Calculated properties

- Sn4SeS5 (Pm): r2SCAN+D3(BJ) mean atomic volume 23.6 A^3/atom
- monoclinic MoVTi₃ (P2₁/m, #11): r²SCAN net magnetic moment μ 0.00 μB per atom
- thortveitite-type Cu₂As₂O₇: r²SCAN energy offset ΔE to the next same-spin valence band 0.16 eV
- tetragonal In₃Y₅ (I4/mcm, #140): r²SCAN theoretical E_gap 0.00 eV
- cubic AgY (Pm3̄m, #221): r²SCAN (remark: metallic, and in good metals electrons carry most of the heat) electron thermal conductivity ke at 300 K (WF law) 40 W/(m K), ratio of bulk modulus to shear modulus 2.38, longitudinal sound velocity 4.06 km s⁻¹, transverse sound velocity 2.11 km s⁻¹, Debye sound velocity vD 2.36 km s⁻¹, Debye temp. 244 K, κL,min 0.56 W/(m K)
- tetragonal Ru₅VTa₄ (P4/mmm, #123): r²SCAN stiffness matrix element C11 416 GPa, stiffness matrix element C12 164 GPa, stiffness matrix element C13 210 GPa, stiffness matrix element C33 354 GPa, stiffness matrix element C44 69.2 GPa, stiffness matrix element C66 66.0 GPa
- amorphous Si₇₁H₂₉ (2.056 g/cm3): r2SCAN+rVV10 (remark: a learned potential made the glass) Cahill-Pohl minimum thermal conductivity at 300 K 1.1 W/(m K), high-T Cahill-Watson-Pohl minimum thermal conductivity 1.3 W/(m K), longitudinal speed of sound 6.78 km s⁻¹, transverse sound velocity 3.85 km s⁻¹
- orthorhombic Fe₂SrOS₂ (Pmmn, #59), at 300 K: r²SCAN κL ∥ a (within one 100 nm grain) 3.8 W/(m K), b-axis κph within one 100 nm crystallite 2.5 W/(m K), phonon thermal conductivity in the c direction inside one 100 nm grain 2.4 W/(m K)